DFT results

r2SCAN+D3(BJ) run on Ge₅SiSn₆ in Cm finished: unit-cell volume = 672.4 Å³, number of formula units Z = 2
GGA-PBE run on caesium lead iodide in Pm3̄m finished: unit-cell volume (5 atoms) = 264.1 Å³
r2SCAN+rVV10 run on BiRbSSe in R3m finished: unit-cell volume (hexagonal axes, 12 atoms) = 359.4 Å³
GGA-PBE run on Au₆BiIn₂Pd in P3m1 finished: unit-cell volume (10 atoms) = 219.9 Å³, volume per atom = 21.99 Å³
r²SCAN run on CoSc₂Zn in P4/mmm finished: unit-cell volume (4 atoms) = 68.52 Å³
r²SCAN run on Sb₄Ta in C2/c finished: unit-cell volume (20 atoms) = 566.0 Å³
GGA-PBE run on CsMnNa₂S₄ in I4̄2m finished: unit-cell volume (16 atoms) = 454.7 Å³
GGA-PBE run on KLuS2 in R-3m finished: unit-cell volume (hexagonal axes, 12 atoms) = 300.5 Å³
r2SCAN+rVV10 run on Ba₃Gd₂P₄S₁₆ in Pbcn finished: unit-cell volume = 2487 Å³, number of formula units Z = 4, volume per atom = 24.87 Å³
HSE run on AlLaMn₃N₄ in P4₂/m finished: unit-cell volume (36 atoms) = 450.0 Å³
r2SCAN+rVV10 run on FeP₄Si₂ in Cm finished: unit-cell volume (14 atoms) = 213.1 Å³, volume per atom = 15.22 Å³
GGA-PBEsol run on As₃Be₄Cs in P4/mmm finished: unit-cell volume = 146.4 Å³, number of formula units Z = 1, volume per atom = 18.31 Å³
r²SCAN run on Ag3VO4 in R3c finished: unit-cell volume (hexagonal axes) = 686.9 Å³, number of atoms in the cell = 48
MACE-MPA-0 (machine-learned potential) run on TaCoCu4 in F-43m finished: unit-cell volume (24 atoms) = 295.2 Å³, volume per atom = 12.30 Å³
GGA-PBEsol run on Hf5Ge2B8 in P-6m2 finished: unit-cell volume = 173.2 Å³, number of atoms in the cell = 15
GGA-PBEsol run on B₄CrW₃ in Imm2 finished: unit-cell volume = 156.5 Å³, number of formula units Z = 2